First-principles data

| crystal | symmetry | method | result |
|---|---|---|---|
| MnCoNi<sub>2</sub> | Pmmm, no. 47 | GGA-PBEsol | conventional cell volume (Z = 1) 42.61 Å³ |
| Sc<sub>2</sub>CO | P-6m2, no. 187 | GGA-PBEsol | conventional cell volume (4 atoms) 55.05 Å³; volume per atom 13.76 Å³ |
| TiNi2Al | Fm-3m | GGA-PBE | conventional cell volume 205.3 Å³; number of atoms in the cell 16 |
| Sr<sub>4</sub>Zr<sub>3</sub>PbO<sub>12</sub> | Im-3m, no. 229 | BEEF-vdW | conventional cell volume 597.4 Å³; number of atoms in the cell 40 |
| Mn<sub>2</sub>CoPd | P4/mmm, no. 123 | GGA-PBEsol | conventional cell volume (Z = 1) 51.31 Å³; volume per atom 12.83 Å³ |
| Na<sub>2</sub>CuRhCl<sub>6</sub> | R3, no. 146 | r2SCAN meta-GGA | conventional cell volume (hexagonal axes, 30 atoms) 623.4 Å³; volume per atom 20.78 Å³ |
| La2MnPt6B | R-3m | r2SCAN meta-GGA | conventional cell volume (hexagonal axes) 559.5 Å³; number of atoms in the cell 30; volume per atom 18.65 Å³ |
| Rb<sub>3</sub>HI<sub>2</sub> | P4/mmm, no. 123 | PBE+D3(BJ) | conventional cell volume (6 atoms) 283.7 Å³; volume per atom 47.29 Å³ |
| MnFe<sub>3</sub>PtCo | Pmm2, no. 25 | PET-OMat-S (machine-learned potential) | conventional cell volume (Z = 1) 70.11 Å³; volume per atom 11.68 Å³ |
| ScPd<sub>3</sub>Au<sub>2</sub> | Cmmm, no. 65 | r2SCAN meta-GGA | conventional cell volume (12 atoms) 195.5 Å³; volume per atom 16.29 Å³ |
| CaAg2Se2 | P-3m1 | rev-vdW-DF2 | conventional cell volume 114.5 Å³; number of atoms in the cell 5 |
| ZnIn<sub>2</sub> | Fm-3m, no. 225 | PET-OMat-S (machine-learned potential) | conventional cell volume 296.7 Å³; number of atoms in the cell 12 |
| SiP2N4S | P-1 | r2SCAN+rVV10 | conventional cell volume 442.2 Å³; number of atoms in the cell 32; volume per atom 13.82 Å³ |
| BaZnSi<sub>3</sub> | I4mm, no. 107 | DFT-LDA | conventional cell volume (Z = 2) 195.0 Å³ |
| TiReS<sub>4</sub> | P-3m1, no. 164 | rev-vdW-DF2 | conventional cell volume 220.4 Å³; number of formula units Z 2 |
| Ni2CuAl | P4/mmm | r2SCAN meta-GGA | conventional cell volume (4 atoms) 44.81 Å³; volume per atom 11.20 Å³ |
| Ir5Ni | P4/mmm | GGA-PBEsol | conventional cell volume 80.96 Å³; number of formula units Z 1 |
| ScCuO2 | P-421m | GGA-PBEsol | conventional cell volume 85.87 Å³; number of formula units Z 2 |
| MoReSe<sub>4</sub> | P-6m2, no. 187 | rev-vdW-DF2 | conventional cell volume (Z = 1) 121.3 Å³ |
| MgWRh<sub>2</sub> | P4/mmm, no. 123 | r2SCAN meta-GGA | conventional cell volume (Z = 1) 59.00 Å³; volume per atom 14.75 Å³ |
| Pb<sub>3</sub>Ge<sub>2</sub>S<sub>2</sub>Se<sub>3</sub> | R3m, no. 160 | LC-ωPBE | conventional cell volume (hexagonal axes) 776.5 Å³; number of atoms in the cell 30; volume per atom 25.88 Å³ |
| Ca<sub>3</sub>GeO | Imma, no. 74 | GGA-PBEsol | conventional cell volume (20 atoms) 408.0 Å³ |
| ScTiPd2Sn2 | P-4m2 | DFT-LDA | conventional cell volume (6 atoms) 117.3 Å³ |
| Sr2ThS3 | C2/m | GGA-PBEsol | conventional cell volume 591.4 Å³; number of atoms in the cell 24 |